Simulation summary

Cu3Zn2Ga (space group Cmmm) by r²SCAN → unit cell volume 151.7 Å³, number of atoms in the cell 12
AuIn5Te8 (space group P-42m) by r²SCAN+rVV10 → unit cell volume (Z = 1) 484.8 Å³
alpha-Ti (space group P6$_{3}$/mmc, #194) by HSE06 → unit cell volume 34.17 Å³, number of atoms in the cell 2
Cd$_{2}$C (space group Fm$\bar{3}$m, #225) by r²SCAN+D4 → unit cell volume 195.6 Å³, number of atoms in the cell 12
CrIr$_{2}$Pt (space group P3$_{1}$21, #152) by r²SCAN → unit cell volume 169.0 Å³, number of formula units Z 3
Mn$_{6}$FeCo$_{5}$ (space group Immm, #71) by r²SCAN → unit cell volume 284.4 Å³, number of formula units Z 2
Mg$_{4}$HfZr$_{3}$Ni$_{8}$ (space group I4/mmm, #139) by PET-OMat-S (machine-learned potential) → unit cell volume 488.3 Å³, number of formula units Z 2
NaAgCl$_{4}$ (space group P2$_{1}$/c, #14) by HSEsol → unit cell volume 307.7 Å³, number of atoms in the cell 12
Sc$_{2}$In$_{3}$AlN$_{6}$ (space group Pm, #6) by r²SCAN → unit cell volume (Z = 1) 139.0 Å³
MgCu$_{2}$ZnO$_{4}$ (space group Pmmm, #47) by PBEsol → unit cell volume 74.38 Å³, number of atoms in the cell 8, volume per atom 9.297 Å³
Hf$_{2}$Co$_{2}$Ir$_{2}$GaAl (space group P$\bar{4}$m2, #115) by r²SCAN → unit cell volume 118.8 Å³, number of atoms in the cell 8, volume per atom 14.85 Å³
AuInSeTe (space group P3m1) by PBE → unit cell volume (4 atoms) 126.9 Å³, volume per atom 31.72 Å³